Q: What does DFT (r2SCAN) give for Fe4Al3B2 (space group P4/mmm)?
A: The iron 3d density of states at the Fermi energy per eV per iron atom is 0.52, the aluminum 3p density of states at the Fermi energy per eV per aluminum atom is 0.080 and the boron 2p density of states at the Fermi energy per eV per boron atom is 0.095.

Task: estimate the DFT (r2SCAN) result for Zr₂FePdSb₂ (space group I4̄2d).
Answer: E_above_hull 0.0 meV/atom, cohesive energy 4.93 eV/atom, D_calc 8.12 g/cm^3 and DFT+SOC formation energy -0.720 eV/atom

Task: estimate the r2SCAN+rVV10 result for the (201) surface of HfTi3O8 (space group P-4m2).
Answer: surface formation energy 1.06 J/m²

Q: What does r2SCAN+rVV10 with HSE06 band edges give for cubic CaF₂(111) grown on orthorhombic TlAgTe(001)?
A: The barrier height for holes going from CaF₂ to TlAgTe is -5.32 eV and the barrier height for electrons going from TlAgTe to CaF₂ is 3.29 eV.

Task: estimate the r2SCAN+U result for CeMoBO₆ (space group P2₁/c).
Answer: conduction-band effective mass 7.60 mₑ

Task: estimate the DFT (r2SCAN) result for Ba3SrSn2 (space group Ibam) (remark: without LO-TO splitting).
Answer: ω_max(Γ) 137 cm⁻¹

Task: estimate the r2SCAN with HSE06 band edges result for V on Zn's site in Ag2ZnIn2S5 (space group Cm) (remark: further charges may be stable).
Answer: charge-state transition level (1+/0) referenced to the VBM 1.11 eV and charge-state transition level (1+/0) under the CBM 0.13 eV

Q: What does DFT (r2SCAN) give for Na₅Tb₄Si₄O₁₆F (space group I4̄) (remark: signs depend on the cell's orientation)?
A: The r63^ion is 0.24 pm/V, the r41^ion is 0.21 pm/V and the r51^ion is -0.04 pm/V.

Q: What does DFT (r2SCAN) give for Nb₂MnGa₃ (space group R3̄m)?
A: The single-crystal elastic constant C11 is 277 GPa, the single-crystal elastic constant C12 is 85.6 GPa, the single-crystal elastic constant C13 is 91.7 GPa, the single-crystal elastic constant C33 is 303 GPa, the single-crystal elastic constant C44 is 109 GPa and the single-crystal elastic constant C14 is 5.1 GPa.

Q: What does DFT (r2SCAN) give for TiMo (space group Cmmm)?
A: The volume is 15.8 Å³/atom.

Q: What does r2SCAN+rVV10 give for TlAgNpSe₃ (space group Cmcm)?
A: The volume is 26.6 Å³/atom.

Task: estimate the DFT (r2SCAN) result for MgMnB₁₄ (space group Imma).
Answer: volume 7.8 Å³/atom